Simulation summary

HfCuPd3Zn (R3m) was studied in N12, where its unit cell volume (hexagonal axes, Z = 3) equals 278.1 Å³ and its volume per atom equals 15.45 Å³. Ba3FeTe2I4 (P42/m, tetragonal) was studied in r2SCAN+rVV10, where its cell volume equals 750.4 Å³, its number of atoms in the cell equals 20 and its volume per atom equals 37.52 Å³.